Formula & Symmetry & Method & Result \\
\hline
monoclinic C$_{14}$H$_{11}$KO$_{4}$ & C2/c & r2SCAN+rVV10 & DOS effective mass m*$_{DOS}$ (holes) 6.6 m_e; valence-band effective DOS at 300 K 4.3e+20 per cm³; energy separation ΔE to the next valence band 0.00 eV \\
PdTeIBr & P-1 & r2SCAN+rVV10 & DOS effective mass m*$_{DOS}$ (holes) 1.8 m_e; valence-band effective DOS at 300 K 6.2e+19 per cm³; energy separation ΔE to the next valence band 0.14 eV \\
monoclinic Al$_{2}$Se$_{2}$S & C2/m & r2SCAN+rVV10 & DOS effective mass m*$_{DOS}$ (holes) 2.2 m_e; valence-band effective DOS at 300 K 8e+19 per cm³; energy separation ΔE to the next valence band 0.24 eV \\
monoclinic NaBO$_{4}$H$_{4}$ & P2$_{1}$/c & r2SCAN+rVV10 & DOS effective mass m*$_{DOS}$ (holes) 9.2 m_e; valence-band effective DOS at 300 K 7e+20 per cm³; energy separation ΔE to the next valence band 0.00 eV \\
monoclinic PuSc$_{2}$Br$_{6}$ & C2/m & r2SCAN+rVV10 & DOS effective mass m*$_{DOS}$ (holes) 2.2 m_e; valence-band effective DOS at 300 K 8e+19 per cm³; energy separation to the next valence band of the same spin 0.17 eV \\
monoclinic ZnSeBr & P2/m & r2SCAN+rVV10 & DOS effective mass m*$_{DOS}$ (holes) 1.2 m_e; valence-band effective DOS at 300 K 3.2e+19 per cm³; energy separation ΔE to the next valence band 0.78 eV \\
monoclinic MnSb$_{4}$SeS$_{6}$ & C2/m & r2SCAN+rVV10 & DOS effective mass m*$_{DOS}$ (holes) 2.1 m_e; valence-band effective DOS at 300 K 7.7e+19 per cm³; energy separation to the next valence band of the same spin 0.01 eV \\
monoclinic Mn$_{2}$TeS$_{6}$ & C2/m & r2SCAN+rVV10 & DOS effective mass m*$_{DOS}$ (holes) 1.6 m_e; valence-band effective DOS at 300 K 5.3e+19 per cm³; energy separation to the next valence band of the same spin 0.04 eV \\
triclinic C$_{22}$H$_{24}$O$_{16}$Sm$_{2}$ & P-1 & r2SCAN+rVV10 & DOS effective mass m*$_{DOS}$ (holes) 9.2 m_e; valence-band effective DOS at 300 K 7e+20 per cm³; energy separation ΔE to the next valence band 0.01 eV \\
Zn2(O2)F4 & Cm & r2SCAN+rVV10 & DOS effective mass m*$_{DOS}$ (holes) 13 m_e; valence-band effective DOS at 300 K 1.2e+21 per cm³; energy separation to the next valence band of the same spin 0.14 eV \\
NaVO2(IO3)2·H2O & P21 & r2SCAN+rVV10 & DOS effective mass m*$_{DOS}$ (holes) 8.8 m_e; valence-band effective DOS at 300 K 6.6e+20 per cm³; energy separation ΔE to the next valence band 0.04 eV \\
monoclinic SnUS$_{4}$ & C2/m & r2SCAN+rVV10 & DOS effective mass m*$_{DOS}$ (holes) 2.4 m_e; valence-band effective DOS at 300 K 9.2e+19 per cm³; energy separation ΔE to the next valence band 0.97 eV \\
monoclinic ZrCeSe$_{4}$ & C2/m & r2SCAN+rVV10 & DOS effective mass m*$_{DOS}$ (holes) 2.8 m_e; valence-band effective DOS at 300 K 1.2e+20 per cm³; energy separation ΔE to the next valence band 0.20 eV \\
monoclinic HgTeI & C2/m & r2SCAN+rVV10 & DOS effective mass m*$_{DOS}$ (holes) 1.1 m_e; valence-band effective DOS at 300 K 3e+19 per cm³; energy separation ΔE to the next valence band 0.72 eV \\
monoclinic AgLiCl$_{4}$ & C2/c & r2SCAN+rVV10 & DOS effective mass m*$_{DOS}$ (holes) 3.4 m_e; valence-band effective DOS at 300 K 1.6e+20 per cm³; energy separation ΔE to the next valence band 0.00 eV \\
monoclinic Mn$_{3}$CuCl$_{8}$ & C2/m & r2SCAN+U+rVV10 & DOS effective mass m*$_{DOS}$ (holes) 3.6 m_e; valence-band effective DOS at 300 K 1.7e+20 per cm³; energy separation to the next valence band of the same spin 0.00 eV \\
monoclinic C$_{4}$H$_{5}$N$_{9}$Zn & P2$_{1}$/c & r2SCAN+rVV10 & DOS effective mass m*$_{DOS}$ (holes) 9.0 m_e; valence-band effective DOS at 300 K 6.8e+20 per cm³; energy separation ΔE to the next valence band 0.00 eV \\
monoclinic Cd$_{3}$AgCl$_{8}$ & C2/m & r2SCAN+rVV10 & DOS effective mass m*$_{DOS}$ (holes) 2.9 m_e; valence-band effective DOS at 300 K 1.3e+20 per cm³; energy separation to the next valence band of the same spin 0.19 eV \\
monoclinic C$_{4}$H$_{6}$CdN$_{8}$S$_{2}$ & P2$_{1}$/c & r2SCAN+rVV10 & DOS effective mass m*$_{DOS}$ (holes) 4.5 m_e; valence-band effective DOS at 300 K 2.4e+20 per cm³; energy separation ΔE to the next valence band 0.33 eV \\
monoclinic GaSe$_{2}$ & Pm & r2SCAN+rVV10 & DOS effective mass m*$_{DOS}$ (holes) 1.4 m_e; valence-band effective DOS at 300 K 4.3e+19 per cm³; energy separation ΔE to the next valence band 1.24 eV \\
Hg3SbAsS3 & P21/c & r2SCAN+rVV10 & DOS effective mass m*$_{DOS}$ (holes) 1.3 m_e; valence-band effective DOS at 300 K 3.6e+19 per cm³; energy separation ΔE to the next valence band 0.00 eV \\
AuCrO4 & P21/m & r2SCAN+U & DOS effective mass m*$_{DOS}$ (holes) 6.3 m_e; valence-band effective DOS at 300 K 4e+20 per cm³; energy separation to the next valence band of the same spin 0.00 eV \\